Cl8PaSr2 (C2/m, monoclinic)
functional: r²SCAN+rVV10
mean electron mass: 9.50 m_e

BaCa2Bi2 (P-3m1)
functional: DFT-r2SCAN
mean electron mass: 0.52 m_e

CaO12Ra4U3 (C2/m, monoclinic)
functional: r²SCAN+U
mean electron mass: 7.10 m_e

YAP (AlO3Y), -0.5% biaxial strain in the (001) plane
functional: DFT-PBEsol
mean electron mass: 1.51 m_e

strontiohurlbutite (Be2O8P2Sr)
functional: DFT-r2SCAN
mean electron mass: 0.54 m_e

Br4I2Rb2U (C2/m, monoclinic)
functional: r²SCAN+U
mean electron mass: 7.70 m_e

O7Sr2Ta2 (Cmc21, orthorhombic)
functional: DFT-r2SCAN
mean electron mass: 0.93 m_e

La5O15Ti4 (P21/c, monoclinic)
functional: r²SCAN+U
mean electron mass: 7.10 m_e

ordered BeGeP1.5Sb0.5 (C2, monoclinic)
functional: DFT-PBEsol
remark: doubtful: the gap is so narrow that the bands may be inverted
mean electron mass: 0.31 m_e

C16H2Br2F10N4 (P-1), at 6 GPa
functional: rVV10
mean electron mass: 2.97 m_e

Lu3IrO6 (R-3)
functional: MS1
mean electron mass: 2.71 m_e

ordered MgSn0.25Ge0.75N2 (P1, triclinic)
functional: DFT-PBEsol
mean electron mass: 0.22 m_e

RbKTeO4 (Ama2)
functional: DFT-r2SCAN
mean electron mass: 0.66 m_e

AgCu3Te4Ti (I222, orthorhombic), -1.6% biaxial strain in the (001) plane
functional: DFT-PBEsol
mean electron mass: 0.79 m_e

ordered MgAl0.5In1.5Se4 (R-3m, rhombohedral)
functional: DFT-PBEsol
mean electron mass: 0.11 m_e

HI2La (P63/mmc, hexagonal)
functional: rVV10
mean electron mass: 1.45 m_e

ordered BaIn1.5Ga0.5O4 (P3, trigonal)
functional: DFT-PBEsol
mean electron mass: 0.28 m_e

Cs2KLa3Te6 (C2/m, monoclinic)
functional: DFT-r2SCAN
remark: doubtful
mean electron mass: 0.59 m_e

As4BeMgSi2 (I-4, tetragonal)
functional: DFT-r2SCAN
mean electron mass: 0.38 m_e

C8H23Cl2N3V (Cc, monoclinic)
functional: r²SCAN+rVV10
mean electron mass: 26.00 m_e

HfMn2Te4 (C2/m, monoclinic)
functional: r²SCAN+rVV10
mean electron mass: 0.25 m_e

Na3FeO4 (P2/c)
functional: r²SCAN+U
mean electron mass: 7.40 m_e

ordered AgGa0.5Al0.5Se2 (I-42m, tetragonal)
functional: DFT-r2SCAN
mean electron mass: 0.12 m_e

MgSe4Te2Zn5 (P31m, trigonal)
functional: TM
mean electron mass: 0.14 m_e